First-principles data

Within r²SCAN+rVV10, trigonal Rh2PtTe6 in P-31m, trigonal is found to have a cell volume V of 219.0 Å³ and a number of formula units Z of 1.
Within MACE-MPA-0 (machine-learned potential), rhombohedral ordered In1.5Ga0.5O3 in R32, rhombohedral is found to have a cell volume V (hexagonal axes, 60 atoms) of 742.2 Å³.
tetragonal AlZn2YMg in I-4m2, tetragonal was studied in PET-OMat-S (machine-learned potential), where its cell volume V equals 198.5 Å³ and its number of formula units Z equals 2.
Within PET-OMat-S (machine-learned potential), Pt2B in Fm-3m is found to have a cell volume V of 157.5 Å³ and a number of formula units Z of 4.
Zr2Nb3CN4 in Immm was studied in GGA-PBE, where its cell volume V (Z = 2) equals 230.7 Å³.
Within r²SCAN, SnV2C MAX phase is found to have a cell volume V of 108.2 Å³ and a number of formula units Z of 2.
orthorhombic Al5PtNiCo2Ru in Amm2, orthorhombic was studied in PET-OMat-S (machine-learned potential), where its cell volume V equals 255.7 Å³ and its number of atoms in the cell equals 20.
Within GGA-PBE, monoclinic LuTl2CsF6 in P21/c, monoclinic is found to have a cell volume V of 454.8 Å³ and a number of atoms in the cell of 20.
hexagonal copper monosulfide was studied in GGA-PBE, where its cell volume V equals 206.9 Å³ and its number of formula units Z equals 6.
Within r²SCAN, monoclinic Sn2PbZnTe4 in P2/m, monoclinic is found to have a cell volume V (Z = 1) of 245.6 Å³.
Within r²SCAN, monoclinic TcTi5La6Sb5AsO36 in C2, monoclinic is found to have a cell volume V of 1459 Å³ and a number of formula units Z of 2.
Gd2CuO4 in I4/mmm was studied in GGA-PBE, where its cell volume V equals 183.3 Å³ and its number of formula units Z equals 2.
rhombohedral Al2Ga3NP4 in R3m, rhombohedral was studied in GGA-PBEsol, where its cell volume V (hexagonal axes) equals 551.3 Å³ and its number of atoms in the cell equals 30.
Within r²SCAN, tetragonal Zn3Li4 in I4/mmm, tetragonal is found to have a cell volume V (Z = 2) of 214.6 Å³.
hexagonal Zn3Ta in P-6m2, hexagonal was studied in GGA-PBEsol, where its cell volume V equals 60.87 Å³ and its number of formula units Z equals 1.
Within PET-OMat-S (machine-learned potential), tetragonal Cu2CoRu in P4/mmm, tetragonal is found to have a cell volume V (Z = 1) of 49.22 Å³.
orthorhombic Al2BaTeSe3 in Aem2, orthorhombic was studied in HSEsol, where its cell volume V equals 830.5 Å³, its number of formula units Z equals 4 and its volume per atom equals 29.66 Å³.
Within GGA-PBE, tetragonal HfZrS4 in P-4m2, tetragonal is found to have a cell volume V of 123.8 Å³ and a number of formula units Z of 1.
hexagonal Fe4Zr3Sb2 in P-62m, hexagonal was studied in GGA-PBE, where its cell volume V equals 154.0 Å³ and its number of atoms in the cell equals 9.
Within DFT-LDA, tetragonal Hf2CO in I41/amd, tetragonal is found to have a cell volume V (Z = 4) of 185.6 Å³ and a volume per atom of 11.60 Å³.
Within HISS, monoclinic Ga2ScY3Se6 in Cm, monoclinic is found to have a cell volume V of 584.3 Å³ and a number of formula units Z of 2.
trigonal ordered InAs0.375P0.125Sb0.5 in P3m1, trigonal was studied in GGA-PBEsol, where its cell volume V equals 496.0 Å³ and its number of atoms in the cell equals 16.
Within MACE-MPA-0 (machine-learned potential), Nb5Co2 in I4/mmm is found to have a cell volume V (Z = 2) of 224.5 Å³.
tetragonal CaB2C2 in I4/mcm, tetragonal was studied in r²SCAN, where its cell volume V (20 atoms) equals 212.2 Å³.